Calculated properties

orthorhombic LaNi2Al3 [Cmcm], isolated Mo solute atom by DFT-r2SCAN (remark: it replaces Ni; with a chemical potential of -0.86 eV for the replaced atom) -> solution energy relative to the elemental solute 1.33 eV
α-Bi, isolated Al solute atom by r2SCAN+rVV10 (remark: it replaces Bi) -> solution energy relative to the elemental solute 0.83 eV, dissolution energy at saturation 0.83 eV, volume change of the host lattice -16.1 Å³ per solute atom